r2SCAN meta-GGA gives BaCu2SnS4 [#5] an energy offset between the first and second valence bands of 0.03 eV.